## amorphous hafnium-silicon-nitrogen-oxygen (18.2 at.% Hf, 18.2 at.% Si, 18.2 at.% N and 45.5 at.% O), F_O defect
HSE06 results
remark: this method failed its lab check in oxides; a learned potential made the glass
site-to-site spread (1σ) of the (0/-1) transition level above the valence band maximum: 0.67 eV
site-to-site spread (1σ) of the (+1/-1) transition level above the valence band maximum: 0.31 eV

## amorphous Al2O3, Ti on Al's site
HSE06 results
remark: this method failed its lab check; a learned potential made the glass
site-to-site spread (1σ) of the (+1/0) transition level above the valence band maximum: 0.35 eV
site-to-site spread (1σ) of the (0/-1) transition level above the valence band maximum: 0.29 eV

## amorphous titanium-oxygen (33.3 at.% Ti and 66.7 at.% O), Ca_Ti defect
HSE06 results
remark: this method failed its lab check; a learned potential made the glass
site-to-site spread (1σ) of the (0/-1) transition level above the valence band maximum: 0.27 eV
site-to-site spread (1σ) of the (-1/-2) transition level above the valence band maximum: 0.28 eV
site-to-site spread (1σ) of the (0/-2) transition level above the valence band maximum: 0.09 eV

## amorphous Si3N4, Sc on Si's site
HSE06 results
remark: this method failed its lab check in oxides; a learned potential made the glass; the carrier often lies away from the defect
site-to-site spread (1σ) of the (0/-1) transition level above the valence band maximum: 0.42 eV

## amorphous indium-gallium-zinc-oxygen (14.3 at.% In, 14.3 at.% Ga, 14.3 at.% Zn and 57.1 at.% O), Au_In defect
HSE06 results
remark: this method failed its lab check; a learned potential made the glass
site-to-site spread (1σ) of the (+1/0) transition level above the valence band maximum: 0.31 eV
site-to-site spread (1σ) of the (0/-1) transition level above the valence band maximum: 0.25 eV
site-to-site spread (1σ) of the (-1/-2) transition level above the valence band maximum: 0.32 eV
site-to-site spread (1σ) of the (0/-2) transition level above the valence band maximum: 0.18 eV